Sc4GeCAs in I4mm; r²SCAN; electrons per atom (filled shells, C 2p): 3.4; band centre from the Fermi level (filled shells, C 2p): -3.23 eV; electrons per atom (filled shells, As 4s): 1.6; band centre from the Fermi level (filled shells, As 4s): -11.63 eV; electrons per atom (filled shells, As 4p): 4.1; band centre from the Fermi level (filled shells, As 4p): -3.63 eV
CuAuIn2S4 in Fmm2; r²SCAN (remark: signs depend on the cell's orientation); piezoelectric stress coefficient (e15): -0.30 C/m²; piezoelectric stress coefficient (e24): 0.05 C/m²; piezoelectric stress coefficient (e31): -0.45 C/m²; piezoelectric stress coefficient (e32): -0.29 C/m²; piezoelectric stress coefficient (e33): -0.54 C/m²
InTi₅Te₈ in C2/m; r2SCAN+rVV10; states at the Fermi level per eV per atom of its element (In 5s): 0.015; states at the Fermi level per eV per atom of its element (In 5p): 0.13; states at the Fermi level per eV per atom of its element (Ti 3d): 0.87; states at the Fermi level per eV per atom of its element (Te 5s): 0.005; states at the Fermi level per eV per atom of its element (Te 5p): 0.062
Cr2Pt9Au in P4/mmm; r²SCAN; states at the Fermi level per eV per atom of its element (Cr 3d): 1.44; states at the Fermi level per eV per atom of its element (Pt 5d): 1.14; states at the Fermi level per eV per atom of its element (Au 5d): 0.33